DFT results

barium nickel arsenide (Ba2Ni3As4) (Fmmm) by r²SCAN → magnitude of CQ(As) 92.3 MHz, max. NQR freq. (As) 46.1 MHz
zinc-blende CdTe (F-43m), Ga on Cd's site next to In on Cd's site by r²SCAN → charge-state transition level (0/2+) referenced to the VBM 1.07 eV
titanium niobium carbide (TiNbC) (P3m1), superlattice with a 3 + 3 repeat by r2SCAN+SOC → density of electronic states g(E) within roughly 0.4 eV on either side of the Fermi level 0.686 states/eV per atom
lithium strontium phosphide (Li4SrP2) (R-3m), sodium atom occupying a strontium lattice site (Na(Sr)), in the growth limit that most favours this defect by r2SCAN with HSE06 band edges → ΔEf(q = 0) with the Fermi energy at the VBM 0.96 eV, ΔEf(q = -1) with the Fermi energy at the VBM 1.01 eV
MgAu2Al (Fm-3m) by r²SCAN → ΔHf -0.48 eV/atom
MnFe(PO4)2 (Pmc2_1) by r2SCAN+U → electron effective mass along the a axis 0.98 m_e, effective electron mass in the b direction 7.3 m_e, c-axis electron effective mass 11 m_e
In4SnGeS2 (I-4) by LDA → transverse sound velocity vt of the polycrystalline aggregate 1.943 km s⁻¹, Debye characteristic temperature from elastic data 213.3 K
intermetallic Ag2Sn (Cmcm) by r2SCAN+rVV10 → volume per atom 19.5 A^3/atom
rhombohedral bismuth selenide by r2SCAN+D4 → energy barrier for interlayer sliding 2.08 meV/Å², sliding energy barrier (higher value if there are two interlayer gaps) 2.08 meV/Å²
lithium vanadium tungsten nitride (Li2V3WN6) (C2/m) by HSE06 → max abs(m) in V atomic spheres 1.04 μ_B
antiperovskite La3InO by r2SCAN with the coupling to phonons → linear specific heat coefficient at the r2SCAN level 7.92 mJ/(mol K²)
thallium tantalum oxide (TlTaO4) (P2/c) by r2SCAN shifted to the HSE06 gap → direct absorption onset at α = 1 μm⁻¹ 3.90 eV, calculated E_onset − Eg 0.23 eV, direct absorption onset at α = 10 μm⁻¹ 4.29 eV, 589 nm absorption coefficient due to k-conserving transitions 0.00 per μm, ideal PCE at 0.5 μm absorber thickness (direct transitions only) 0.1 %
YGaI (P-3m1) by PBEsol+SOC → plasma frequency ωp 1.7 eV, Fermi-surface rms of the electron group velocity 0.32 ×10⁶ m/s, electron–phonon coupling-weighted log-average phonon energy ħω_log 15 meV, α²F(ω)/ω-weighted RMS phonon energy 17 meV, Eliashberg function moment 2∫ω α²F(ω) dω 54 meV², phonon energy at which the cumulative electron-phonon coupling λ(ω) reaches half its total 16 meV
Ag2CrO4 (silver chromate) (Pnma) by r²SCAN (remark: without LO-TO splitting) → maximum zone-center phonon frequency (no LO-TO splitting) 888 cm-1
MgTi2O2(PO4)2 (P2_1/c), aluminum atom occupying a titanium lattice site (Al(Ti)) by r2SCAN with HSE06 band edges → acceptor ionization energy (−/0) 1.87 eV, charge-state transition level (−/0) under the CBM 3.20 eV
intermetallic Rh3Ni3Cu2Al8 (P4/mmm) by r²SCAN → ΔHf -0.73 eV/atom
YTa7O19 (yttrium heptatantalate) (P-6c2) by r²SCAN → compressive thermal stress along a per unit temperature rise in a fixed cell at 300 K 4.3 MPa/K, compressive thermal stress along b per unit temperature rise in a fixed cell at 300 K 4.3 MPa/K, temperature derivative of thermal pressure in the c direction at 300 K 1.9 MPa/K
C7H11MnN2O4P (P2_1) by r2SCAN+rVV10 → compression modulus 23 GPa
MnSnPAs (I212121) by HSE12s (remark: not the ground state; doubtful: the result may owe much to the strain of another method's geometry) → calculated E_gap 0.00 eV
barium vanadium oxide (BaV4O8) (C2/m), (001) surface plane by r2SCAN+U → anion-site hydrogen adsorption energy ΔE_ads -0.48 eV
zinc-blende InP (F-43m), O on P's site next to Sn on In's site by r²SCAN → charge-state transition level (0/2+) referenced to the VBM 0.21 eV
intermetallic Ti3Mo3PdAl (R3) by PBEsol → ΔHf -0.27 eV/atom
PtHfTeSe6 (P1) by r2SCAN+rVV10 → volume per atom 26.3 A^3/atom
L12 ScAl3 (Pm-3m) by r²SCAN → √⟨v_F²⟩ 8.86 10⁵ m/s